Q: What does r2SCAN+rVV10 give for Ge<sub>2</sub>Sb<sub>2</sub>Te<sub>5</sub> (0001) on BaF<sub>2</sub> (111)?
A: The work of separation is 0.30 J m⁻², the shortest distance across the interface is 3.50 Å and the dipole-induced potential shift at the interface is 0.09 eV.

Q: What does r2SCAN meta-GGA give for SrZn2As2 in P-3m1?
A: The wavenumber of the most intense infrared band is 185 cm⁻¹, the highest infrared intensity among the vibrational modes is 853 km/mol, the total infrared absorption intensity is 1375 km/mol and the maximum polar LO phonon wavenumber is 228 cm⁻¹.

Task: estimate the r2SCAN meta-GGA result for olivine-type HoNaGeO<sub>4</sub> (for T = 600 K).
Answer: lattice component of thermal conductivity (κ<sub>l</sub>) 2.4 W/(m·K), k<sub>L</sub> (no isotope scattering) 2.4 W/(m·K), lattice thermal conductivity κ<sub>L</sub> for 100 nm grains 2.0 W/(m·K), phonon thermal diffusivity D<sub>ph</sub> 0.86 mm²/s, C<sub>V</sub>/V 2.81 MJ/(m³ K) and mode-heat-capacity-weighted average anharmonic linewidth as a percentage of frequency 4.7

Q: What does r2SCAN+U give for the barium cobalt niobium oxide BaCoNb<sub>2</sub>O<sub>8</sub> in No. 2?
A: The separation of the two highest valence bands in the VBM spin channel is 0.00 eV.

As measured, KCN (Fm-3m) has a formation enthalpy of -113 kJ/mol, or -0.3904 eV/atom (298 K).
Q: What does PET-OMAD-S (machine-learned potential) give for KCN in Pmmn?
A: The E<sub>form</sub> is -0.23 eV per atom.

Q: What does r2SCAN meta-GGA give for the plutonium tin carbide Pu<sub>3</sub>SnC in No. 221?
A: The ε<sub>2</sub>^inter(3 eV) is 14 and the ε<sub>2</sub>^inter(5 eV) is 8.4.

Q: What does HSE06 hybrid DFT give for the potassium silver plutonium bromide KAgPuBr<sub>6</sub> in No. 163?
A: The computed E<sub>g</sub>^dir is 1.48 eV.

Task: estimate the r2SCAN+rVV10 result for Cmcm Pd3Te2(010) on I4/mmm In(101).
Answer: work of separation 1.71 J m⁻², shortest distance across the interface 2.60 Å and contact potential difference Φ(Pd<sub>3</sub>Te<sub>2</sub>) − Φ(In) 0.80 eV

Q: What does r2SCAN meta-GGA give for Ag2Zn2F7 in P-1?
A: The shear modulus is 16.6 GPa, the modulus of elasticity in tension is 40.6 GPa, the Poisson ratio (ν) is 0.22, the D<sub>calc</sub> is 5.10 g cm⁻³, the hydrostatic bulk modulus is 13.7 GPa and the universal anisotropy index A^U is 4.4.

Task: estimate the r2SCAN meta-GGA result for SrCaAg intermetallic in No. 12.
Answer: volume 35.5 Å³ per atom

Q: What does r2SCAN+rVV10 with HSE06 band edges give for a vertical Mo<sub>0.25</sub>W<sub>0.75</sub>Se<sub>2</sub>/PtTeSe heterostructure of monolayers?
A: The conduction band step from PtTeSe to Mo<sub>0.25</sub>W<sub>0.75</sub>Se<sub>2</sub> is 0.868 eV.

Task: estimate the r2SCAN+rVV10 result for C<sub>7</sub>H<sub>4</sub>AgNO<sub>2</sub>S<sub>2</sub> in No. 14.
Answer: bulk modulus B<sub>0</sub> 18 GPa